According to HSE06 on a learned potential's paths, Sᵢ diffusion in tolovkite (IrSSb) in P2₁3, no. 198 (path: the easiest) has a migration barrier of 1.17 eV.
At the r²SCAN level, NiAs-type titanium(II) selenide (+2% biaxial strain in the (11-20) plane) shows a wavenumber of the lowest-lying optical phonon at the Brillouin zone centre (negative if imaginary) of 161.1 cm⁻¹.
At the r²SCAN level, the (101) ordered Na₀.₅Li₁.₅Ge surface in Pnma, no. 62 (Li-terminated, with Ge beneath) shows a vertical relaxation of surface lithium (negative towards the centre of the slab) of -0.20 Å.
At the r²SCAN level, Mg₄₁Nd₅ in I4/m, no. 87 shows an average atomic basin volume of neodymium from Bader analysis of 28.6 Å3 and an average atomic basin volume of magnesium from Bader analysis of 23.0 Å3.